compound  space group  functional  result
MgNiIn5  P4/mmm  r2SCAN  principal EFG component V_zz at the Mg site 0.67 ×10²¹ V/m²; EFG asymmetry parameter η at the Mg site 0.00; absolute value of eQV_zz/h at the magnesium nucleus 3.23 MHz; highest nuclear quadrupole resonance frequency of magnesium 0.970 MHz; principal EFG component V_zz at the Ni site -0.41 ×10²¹ V/m²; EFG asymmetry parameter η at the Ni site 0.00
Pt4SeS3  P-4m2  r2SCAN  principal EFG component V_zz at the Se site 7.48 ×10²¹ V/m²; EFG asymmetry parameter η at the Se site 0.00
TlNpSnCl6  P-31c  r²SCAN+U  principal EFG component V_zz at the Tl site 1.25 ×10²¹ V/m²; EFG asymmetry parameter η at the Tl site 0.00; principal EFG component V_zz at the Sn site 2.11 ×10²¹ V/m²; EFG asymmetry parameter η at the Sn site 0.00; principal EFG component V_zz at the Cl site -4.89 ×10²¹ V/m²; EFG asymmetry parameter η at the Cl site 0.65
pyridine iodine monochloride (C5H5NICl)  P-1  r²SCAN+rVV10  principal EFG component V_zz at the N site 1.86 ×10²¹ V/m²; EFG asymmetry parameter η at the N site 0.12; absolute value of eQV_zz/h at the nitrogen nucleus 0.921 MHz; highest nuclear quadrupole resonance frequency of nitrogen 0.719 MHz; principal EFG component V_zz at the I site 5.23 ×10²¹ V/m²; EFG asymmetry parameter η at the I site 0.21
Ba2LaPd9  R-3m  r2SCAN  principal EFG component V_zz at the Ba site -0.51 ×10²¹ V/m²; EFG asymmetry parameter η at the Ba site 0.00; absolute value of eQV_zz/h at the barium nucleus 2.93 MHz; highest nuclear quadrupole resonance frequency of barium 1.47 MHz; principal EFG component V_zz at the La site 14.6 ×10²¹ V/m²; EFG asymmetry parameter η at the La site 0.00
NiSc2Si  Amm2  r2SCAN  principal EFG component V_zz at the Ni site 5.52 ×10²¹ V/m²; EFG asymmetry parameter η at the Ni site 0.31; absolute value of eQV_zz/h at the nickel nucleus 21.6 MHz; highest nuclear quadrupole resonance frequency of nickel 11.0 MHz; principal EFG component V_zz at the Si site 2.69 ×10²¹ V/m²; EFG asymmetry parameter η at the Si site 0.05
Cu2CaF9  P321  r2SCAN  principal EFG component V_zz at the Ca site -3.21 ×10²¹ V/m²; EFG asymmetry parameter η at the Ca site 0.44; absolute value of eQV_zz/h at the calcium nucleus 3.17 MHz; highest nuclear quadrupole resonance frequency of calcium 0.666 MHz; principal EFG component V_zz at the Cu site 5.68 ×10²¹ V/m²; EFG asymmetry parameter η at the Cu site 0.64
Zn3RhSr2Ge4  P-4m2  r2SCAN  principal EFG component V_zz at the Sr site -1.19 ×10²¹ V/m²; EFG asymmetry parameter η at the Sr site 0.54; absolute value of eQV_zz/h at the strontium nucleus 8.77 MHz; highest nuclear quadrupole resonance frequency of strontium 1.43 MHz